* Au1 Cl3 Cs1 [P4/mbm]: rev-vdW-DF2 conventional cell volume (10 atoms) 293.3 Å³
* Zr2NbVN4 [P3m1]: LDA conventional cell volume 83.82 Å³, number of formula units Z 1
* F2 Fe1 O3 Th1 [C2/c]: r2SCAN conventional cell volume 402.6 Å³, number of atoms in the cell 28
* Cl6 Hg1 K1 Ru1 [P312]: r2SCAN+rVV10 conventional cell volume (Z = 1) 248.0 Å³, volume per atom 27.55 Å³
* Co6 Ge6 Sc1 [P6/mmm]: PET-MAD-S 1.6 (machine-learned potential) conventional cell volume (Z = 1) 166.7 Å³
* AgPtSb [F-43m]: PBEsol conventional cell volume (Z = 4) 246.5 Å³, volume per atom 20.54 Å³
* C1 Si2 Sn5 [P3m1]: PET-OMAD-S (machine-learned potential) conventional cell volume 204.8 Å³, number of formula units Z 1
* K1 S1 [P-62m]: PBE+D3 conventional cell volume 368.1 Å³, number of atoms in the cell 12
* Pt2B [Pnnm]: r2SCAN conventional cell volume 78.53 Å³, number of atoms in the cell 6, volume per atom 13.09 Å³
* Fe1 Mn1 [P4/nmm]: BEEF-vdW conventional cell volume (4 atoms) 45.19 Å³
* B7As3Sb4 [R3]: r2SCAN conventional cell volume (hexagonal axes, Z = 3) 678.0 Å³
* TiSTe [P3m1]: BEEF-vdW conventional cell volume 228.4 Å³, number of atoms in the cell 9
* Co1 Ga1 Ge1 [Pnma]: r2SCAN conventional cell volume (Z = 4) 172.2 Å³, volume per atom 14.35 Å³
* Al1 Cu2 S4 Tl1 [I-42m]: PET-OMat-S (machine-learned potential) conventional cell volume 330.6 Å³, number of formula units Z 2
* Hf1 O6 Pb2 Zr1 [Fm-3m]: PBEsol conventional cell volume 563.6 Å³, number of atoms in the cell 40, volume per atom 14.09 Å³
* ThCr2Si2-type BaPd₂As₂: revTPSS conventional cell volume (Z = 2) 207.4 Å³, volume per atom 20.74 Å³
* wurtzite AlN [P6₃mc]: PBE conventional cell volume 42.57 Å³, number of formula units Z 2
* Fe1 K1 O6 Ta2 [Fm-3m]: MACE-MPA-0 (machine-learned potential) (remark: not the ground state) conventional cell volume 518.7 Å³, number of formula units Z 4
* Al2 Cd3 In1 Y6 [Immm]: HSE06 conventional cell volume 608.0 Å³, number of formula units Z 2
* rock-salt MgO: PBE conventional cell volume 78.66 Å³, number of atoms in the cell 8
* Ru3S5F2 [P21/c]: r2SCAN+rVV10 conventional cell volume (Z = 4) 586.0 Å³, volume per atom 14.65 Å³
* Pt1 Zn5 [P2/m]: PET-OMAD-S (machine-learned potential) conventional cell volume 82.86 Å³, number of atoms in the cell 6, volume per atom 13.81 Å³
* Pd3 Ti1 Zn2 [P2/m]: r2SCAN conventional cell volume (6 atoms) 86.82 Å³
* Co1 Ga5 Ir4 [P4/mmm]: r2SCAN conventional cell volume (10 atoms) 134.5 Å³, volume per atom 13.45 Å³
* Ag1 Au1 Sn2 [P-3m1]: MACE-MPA-0 (machine-learned potential) conventional cell volume (Z = 1) 96.33 Å³, volume per atom 24.08 Å³
* BF2 [P42/mnm]: rev-vdW-DF2 (remark: doubtful: two programs disagree under rev-vdW-DF2) conventional cell volume 72.99 Å³, number of formula units Z 2, volume per atom 12.17 Å³
* Mo1 N1 Ti1 [I4₁md]: PBE conventional cell volume 146.4 Å³, number of formula units Z 4, volume per atom 12.20 Å³
* Ag1 Ba1 Cu1 [Amm2]: PBEsol conventional cell volume 156.0 Å³, number of formula units Z 2
* Mg2GeSe4 [Pnma]: rev-vdW-DF2 conventional cell volume (Z = 4) 675.4 Å³
* otavite (CdCO₃): r2SCAN conventional cell volume (hexagonal axes, 30 atoms) 347.5 Å³, volume per atom 11.58 Å³
* Al2 Ba1 Ga2 O7 [P6₃/m]: r2SCAN conventional cell volume 293.5 Å³, number of atoms in the cell 24
* RuCu2 [I4/mmm]: PET-MAD-S 1.6 (machine-learned potential) conventional cell volume 74.24 Å³, number of formula units Z 2